Computed values

| formula | symmetry | case | functional | result |
|---|---|---|---|---|
| VPd3(100) slab | #221 | outermost layer VPd, subsurface 2 Pd and, on the other side, outermost layer 2 Pd, subsurface VPd | r2SCAN | mean surface energy 1.81 J/m²; mean tensile surface stress averaged over directions 2.2 N/m |
| AlVO4 | Cmcm | - | r2SCAN | mean lattice thermal conductivity at 300 K 22.77 W/(m K); mean lattice thermal conductivity at 300 K with a single isotope of each element 22.80 W/(m K) |